Compound & Symmetry & Case & Method & Result \\
\hline
Bi2Te4O11 & P21/c & - & r²SCAN & energy of a vacancy of O in a face 2.25 eV \\
VMnSe4 & C2/m & - & r2SCAN + SOC & magnetic hardness parameter 1.85; bound on the energy product 30 kJ/m³; spin magnetisation 0.39 T \\
NiBaS2 & P4/nmm & (1 1 1) surface plane, terminated by Ni over Ba & r²SCAN & tensile surface stress averaged over directions 0.8 N/m \\
Al13Au9Ba4 & P-6m2 & - & r²SCAN & reflectance (450 nm) 50 %; reflectance (550 nm) 54 %; reflectance (633 nm) 62 %; reflectance (650 nm) 63 % \\
Ir2BaSi9 & C2/c & (0 0 1) surface plane, terminated by Si over 2 Si, from the bulk band edges & r²SCAN & surface ionization energy 4.33 eV \\
Pu3HgK4O12 & P-1 & - & r2SCAN+U & largest spin moment within a sphere 2.13 μB \\
Zn4Cd3Te7 & R3m & - & SevenNet-l3i5 (machine-learned potential) & lowest optical phonon at the zone centre (negative if imaginary) 18.00 cm⁻¹ \\
Mg(0001)/Os(0001) & - & - & r2SCAN+rVV10 & work of separation 3.10 J/m²; shortest distance across 2.62 Å; contact potential -1.58 eV \\
BaV10O15 & Cmce & - & r2SCAN+U & energy above hull 0.0 meV/atom; density 5.24 g/cm³ \\
Sn2Ca6O & Fm-3m & - & r²SCAN & bulk modulus 44 GPa \\
aragonite-type PbCO3 & - & lanthanum-on-lead substitution (LaPb) & r2SCAN with HSE06 band edges & transition level above valence band (+1/-1) 3.81 eV; transition level below conduction band (+1/-1) 0.82 eV \\
MnLa3Sb & P4mm & - & HISS & lowest optical phonon at the zone centre (negative if imaginary) -144.1 cm⁻¹ \\